## fluorite-type CoSi$_{2}$
PET-OMat-S (machine-learned potential) results
cell volume V: 153.7 Å³
number of formula units Z: 4
volume per atom: 12.81 Å³

## hexagonal ZrNbAl$_{4}$ (P6/mmm)
DFT-HSE06 results
unit cell volume (Z = 1): 102.0 Å³
volume per atom: 16.99 Å³

## monoclinic Sn$_{2}$Sb$_{2}$O$_{7}$ (P2$_{1}$/c)
DFT-PBE results
unit cell volume (22 atoms): 451.8 Å³

## BaCuP (P63/mmc)
r²SCAN-L results
cell volume: 139.7 Å³
number of formula units Z: 2

## cubic CsPbBr3 (Pm-3m)
CHGNet 0.3.0 (machine-learned potential) results
unit-cell volume: 219.0 Å³
number of atoms in the cell: 5

## tetragonal TaNb$_{4}$C$_{4}$ (I4/m)
DFT-PBEsol results
cell volume (Z = 2): 216.5 Å³
volume per atom: 12.03 Å³

## orthorhombic BiGaO$_{2}$(CO$_{3}$) (Cmcm)
r²SCAN+rVV10 results
volume of the conventional unit cell (32 atoms): 379.5 Å³

## monoclinic WNbSi$_{4}$ (C2/m)
PET-MAD-S 1.6 (machine-learned potential) results
conventional cell volume: 166.7 Å³
number of atoms in the cell: 12

## rocksalt ZrN
r²SCAN-L results
unit cell volume (Z = 4): 96.81 Å³

## monoclinic Ba$_{2}$CaPbSe$_{4}$ (P2/m)
DFT-HSE06 results
conventional cell volume: 255.9 Å³
number of formula units Z: 1

## rhombohedral CsReCl$_{6}$ (R-3)
DFT-r2SCAN results
conventional cell volume (hexagonal axes): 688.8 Å³
number of formula units Z: 3

## monoclinic SrRhSb (P2$_{1}$/c)
DFT-r2SCAN results
cell volume (12 atoms): 313.3 Å³

## monoclinic InSbSe$_{2}$ (C2/m)
DFT (LDA) results
unit cell volume: 468.5 Å³
number of formula units Z: 4

## monoclinic ordered Ga$_{0.5}$Al$_{0.5}$As$_{0.75}$Sb$_{0.25}$ (Pm)
GFN1-xTB (tight binding) results
volume of the unit cell (8 atoms): 190.9 Å³

## tetragonal Cs$_{4}$RhSbCl$_{12}$ (P4/mmm)
r²SCAN+rVV10 results
unit cell volume (18 atoms): 527.0 Å³

## triclinic Ti$_{2}$CN$_{4}$ (P1)
r²SCAN+rVV10 results
unit cell volume: 865.2 Å³
number of atoms in the cell: 70

## triclinic C$_{5}$H$_{13}$N$_{3}$O$_{3}$ (P-1)
r²SCAN+D3(BJ) results
unit-cell volume: 417.4 Å³
number of formula units Z: 2

## Sc3ZnN (Pm-3m)
DFT-r2SCAN results
volume of the conventional unit cell: 84.40 Å³
number of atoms in the cell: 5

## trigonal RaCd$_{2}$As$_{2}$ (P-3m1)
HSEsol results
cell volume: 138.7 Å³
number of atoms in the cell: 5
volume per atom: 27.74 Å³

## orthorhombic MgInCl$_{5}$ (Immm)
MS2 results
cell volume: 378.2 Å³
number of formula units Z: 2
volume per atom: 27.01 Å³

## tetragonal MgCd$_{5}$Pt$_{4}$Au$_{2}$ (I4/mmm)
PET-OMat-S (machine-learned potential) results
unit cell volume: 429.7 Å³
number of formula units Z: 2

## monoclinic Al$_{3}$VO$_{6}$ (Cm)
SevenNet-0 (machine-learned potential) results
unit cell volume: 191.6 Å³
number of atoms in the cell: 20
volume per atom: 9.578 Å³

## rhombohedral Al (R-3m)
PET-OMat-S (machine-learned potential) results
volume of the unit cell (hexagonal axes, 36 atoms): 855.5 Å³
volume per atom: 23.76 Å³

## cubic Cu$_{3}$TaTe$_{4}$ (P-43m)
r²SCAN+D3 results
unit cell volume: 204.7 Å³
number of atoms in the cell: 8